{"compound": "amorphous Ta88La12 oxide", "method": "r²SCAN+rVV10", "remark": "a learned potential made the glass", "harmonic heat capacity (500 K) [J/(g K)]": 0.348, "harmonic heat capacity (600 K) [J/(g K)]": 0.360}
{"compound": "amorphous Sb7S50Te43", "method": "r²SCAN+rVV10", "remark": "a learned potential made the glass", "harmonic heat capacity (500 K) [J/(g K)]": 0.306, "harmonic heat capacity (600 K) [J/(g K)]": 0.309}
{"compound": "amorphous ZrLaHfOxNy (Zr:La:Hf = 37:36:27, O:N = 90:10)", "method": "r²SCAN+rVV10", "remark": "a learned potential made the glass", "harmonic heat capacity (500 K) [J/(g K)]": 0.389, "harmonic heat capacity (600 K) [J/(g K)]": 0.400}
{"compound": "amorphous Al47Hf20Zr19Si14 oxide", "method": "r²SCAN+rVV10", "remark": "a learned potential made the glass", "harmonic heat capacity (100 K) [J/(g K)]": 0.165, "harmonic heat capacity (150 K) [J/(g K)]": 0.269, "harmonic heat capacity (200 K) [J/(g K)]": 0.357, "harmonic heat capacity (250 K) [J/(g K)]": 0.427, "harmonic heat capacity (300 K) [J/(g K)]": 0.481, "harmonic heat capacity (400 K) [J/(g K)]": 0.555}
{"compound": "Ta0.38Ti0.37Ni0.25 glass", "method": "DFT-r2SCAN", "remark": "a learned potential made the glass", "harmonic heat capacity (100 K) [J/(g K)]": 0.160, "harmonic heat capacity (150 K) [J/(g K)]": 0.199, "harmonic heat capacity (200 K) [J/(g K)]": 0.217, "harmonic heat capacity (250 K) [J/(g K)]": 0.227, "harmonic heat capacity (300 K) [J/(g K)]": 0.233, "harmonic heat capacity (400 K) [J/(g K)]": 0.239}
{"compound": "amorphous Ge12Se50Te38", "method": "r²SCAN+rVV10", "remark": "a learned potential made the glass", "harmonic heat capacity (100 K) [J/(g K)]": 0.195, "harmonic heat capacity (150 K) [J/(g K)]": 0.224, "harmonic heat capacity (200 K) [J/(g K)]": 0.237, "harmonic heat capacity (250 K) [J/(g K)]": 0.244, "harmonic heat capacity (300 K) [J/(g K)]": 0.248, "harmonic heat capacity (400 K) [J/(g K)]": 0.252}
{"compound": "amorphous Zn0.35In0.26Si0.26Hf0.13O1.52", "method": "r²SCAN+rVV10", "remark": "a learned potential made the glass", "harmonic heat capacity (500 K) [J/(g K)]": 0.509, "harmonic heat capacity (600 K) [J/(g K)]": 0.529}
{"compound": "amorphous Ni70Pd30", "method": "DFT-r2SCAN", "remark": "a learned potential made the glass; some cells are partly ordered", "harmonic heat capacity (500 K) [J/(g K)]": 0.333, "harmonic heat capacity (600 K) [J/(g K)]": 0.336}
{"compound": "amorphous Si25Te40Se35", "method": "r²SCAN+rVV10", "remark": "a learned potential made the glass", "harmonic heat capacity (500 K) [J/(g K)]": 0.282, "harmonic heat capacity (600 K) [J/(g K)]": 0.284}
{"compound": "amorphous Al59Ge41 oxide", "method": "r²SCAN+rVV10", "remark": "a learned potential made the glass", "harmonic heat capacity (500 K) [J/(g K)]": 0.779, "harmonic heat capacity (600 K) [J/(g K)]": 0.818}
{"compound": "amorphous As44Se56", "method": "r²SCAN+rVV10", "remark": "a learned potential made the glass", "harmonic heat capacity (500 K) [J/(g K)]": 0.317, "harmonic heat capacity (600 K) [J/(g K)]": 0.319}
{"compound": "amorphous Ge0.14As0.16Se0.7", "method": "r²SCAN+rVV10", "remark": "a learned potential made the glass", "harmonic heat capacity (100 K) [J/(g K)]": 0.221, "harmonic heat capacity (150 K) [J/(g K)]": 0.265, "harmonic heat capacity (200 K) [J/(g K)]": 0.286, "harmonic heat capacity (250 K) [J/(g K)]": 0.298, "harmonic heat capacity (300 K) [J/(g K)]": 0.305, "harmonic heat capacity (400 K) [J/(g K)]": 0.312}